DFT results

At the r2SCAN with HSE06 band edges level, aluminum at the silicon position in monoclinic TiSi₂O₆ [C2/c, no. 15] (remark: further charges may be stable) shows a zero-phonon line (ZPL) for electron capture at q = 0 of 3.62 eV, a reorganization energy for electron capture by the q = 0 defect of 1.22 eV, a ⟨ħω⟩ (e⁻ capture, initial q = 0) of 87 meV, a lower-bound Huang-Rhys factor for capture of an electron by the defect with charge 0 of 14.0, a classical barrier for nonradiative electron capture in the 0 charge state of 1.18 eV and a photoluminescence peak energy for radiative recombination of a conduction-band electron with the defect in charge state 0 of 2.40 eV.
According to r2SCAN with HSE06 band edges, sulfur at the fluorine position in monoclinic Ca₅(BO₃)₃F [Cm, no. 8] has a zero-phonon line (ZPL) for electron capture at q = 0 of 4.32 eV, a reorganization energy for electron capture by the q = 0 defect of 1.12 eV, a ⟨ħω⟩ (e⁻ capture, initial q = 0) of 59 meV, a lower-bound Huang-Rhys factor for capture of an electron by the defect with charge 0 of 19.0, a classical barrier for nonradiative electron capture in the 0 charge state of 2.30 eV and a photoluminescence peak energy for radiative recombination of a conduction-band electron with the defect in charge state 0 of 3.20 eV.
At the r2SCAN with HSE06 band edges level, chlorine at the oxygen position in triclinic Li₈Nb₂O₉ [P-1, no. 2] (site 2i at 0.42 0.36 0.06) (remark: further charges may be stable) shows a zero-phonon line (ZPL) for hole capture at q = 0 of 3.95 eV, a reorganisation energy λ for hole capture by a centre of charge 0 of 0.94 eV, a mean phonon energy ħω for hole capture at q = 0 of 86 meV, a lower-bound Huang-Rhys factor for capture of a hole by the defect with charge 0 of 10.9, a classical activation barrier to radiationless hole capture at a centre of charge 0 of 2.42 eV and a luminescence band maximum for radiative capture of a hole by the defect with charge 0 of 3.01 eV.
According to r2SCAN with HSE06 band edges, nickel at the silver position in tetragonal BaSrAg₂Te₂F₂ [P4mm, no. 99] has a zero-phonon line (ZPL) for hole capture at q = -1 of 1.57 eV, a reorganisation energy λ for hole capture by a centre of charge -1 of 0.29 eV, a mean phonon energy ħω for hole capture at q = -1 of 15 meV, a lower-bound Huang-Rhys factor for capture of a hole by the defect with charge -1 of 20.2, a classical activation barrier to radiationless hole capture at a centre of charge -1 of 1.37 eV and a luminescence band maximum for radiative capture of a hole by the defect with charge -1 of 1.27 eV.
At the r2SCAN with HSE06 band edges level, a sodium vacancy in rhombohedral NaBS₂ (sodium metathioborate) [R-3c, no. 167] (remark: further charges may be stable) shows a zero-phonon line (ZPL) for electron capture at q = 0 of 2.80 eV, a reorganization energy for electron capture by the q = 0 defect of 0.60 eV, a ⟨ħω⟩ (e⁻ capture, initial q = 0) of 52 meV, a classical barrier for nonradiative electron capture in the 0 charge state of 2.04 eV, a photoluminescence peak energy for radiative recombination of a conduction-band electron with the defect in charge state 0 of 2.20 eV and a PL band width W(300 K) for electron capture by the 0 state of 0.47 eV.
According to r2SCAN+rVV10 with HSE06 band edges, As vacancy in Cd2GeSiAs4 [I-4] has a zero-phonon line (ZPL) for electron capture at q = +1 of 0.59 eV and a reorganization energy for electron capture by the q = +1 defect of 0.41 eV.
At the r2SCAN with HSE06 band edges level, aluminum at the titanium position in monoclinic Ca₂Ti₃O₈ [C2/m, no. 12] (site 2a at 0 0 0) (remark: further charges may be stable) shows a zero-phonon line (ZPL) for electron capture at q = 0 of 3.41 eV, a reorganization energy for electron capture by the q = 0 defect of 1.43 eV, a ⟨ħω⟩ (e⁻ capture, initial q = 0) of 65 meV, a lower-bound Huang-Rhys factor for capture of an electron by the defect with charge 0 of 21.9, a classical barrier for nonradiative electron capture in the 0 charge state of 0.69 eV and a photoluminescence peak energy for radiative recombination of a conduction-band electron with the defect in charge state 0 of 1.98 eV.
According to r2SCAN+rVV10 with HSE06 band edges, antisite indium on the selenium sublattice in orthorhombic BaIn₂Se₄ [Fddd, no. 70] (site 32h at 0.02 0.09 0.75) (remark: further charges may be stable) has a zero-phonon line (ZPL) for electron capture at q = +2 of 1.92 eV, a ⟨ħω⟩ (e⁻ capture, initial q = +2) of 15 meV and a photoluminescence peak energy for radiative recombination of a conduction-band electron with the defect in charge state +2 of 1.51 eV.
According to r2SCAN+rVV10 with HSE06 band edges, a chlorine vacancy in trigonal TbAl₃Cl₁₂ [P3₁12, no. 151] (site 6c at 0.01 0.18 0.51) has a zero-phonon line (ZPL) for hole capture at q = 0 of 3.59 eV, a reorganisation energy λ for hole capture by a centre of charge 0 of 1.70 eV, a luminescence band maximum for radiative capture of a hole by the defect with charge 0 of 1.89 eV and a 300 K emission peak width (FWHM) for capture of a VBM hole by the 0 charge state of 0.73 eV.
According to r2SCAN with HSE06 band edges, aluminum at the silicon position in orthorhombic Ba₅Si₂N₆ [P2₁2₁2₁, no. 19] (site 4a at 0.19 0.38 0.15) has a zero-phonon line (ZPL) for electron capture at q = 0 of 1.78 eV, a reorganization energy for electron capture by the q = 0 defect of 0.40 eV, a ⟨ħω⟩ (e⁻ capture, initial q = 0) of 51 meV, a lower-bound Huang-Rhys factor for capture of an electron by the defect with charge 0 of 7.7, a classical barrier for nonradiative electron capture in the 0 charge state of 1.20 eV and a photoluminescence peak energy for radiative recombination of a conduction-band electron with the defect in charge state 0 of 1.38 eV.
At the r2SCAN with HSE06 band edges level, the oxygen self-interstitial in X1-LSO (remark: further charges may be stable) shows a zero-phonon line (ZPL) for electron capture at q = 0 of 3.72 eV and a reorganization energy for electron capture by the q = 0 defect of 3.96 eV.
At the DD-RSH-CAM level, calcium at the silicon position in α-silicon nitride [P31c, no. 159] (site 6c at 0.08 0.51 0) (remark: further charges may be stable) shows a zero-phonon line (ZPL) for electron capture at q = -1 of 3.68 eV, a reorganization energy for electron capture by the q = -1 defect of 1.02 eV, a ⟨ħω⟩ (e⁻ capture, initial q = -1) of 91 meV, a lower-bound Huang-Rhys factor for capture of an electron by the defect with charge -1 of 11.2, a classical barrier for nonradiative electron capture in the -1 charge state of 1.72 eV and a photoluminescence peak energy for radiative recombination of a conduction-band electron with the defect in charge state -1 of 2.65 eV.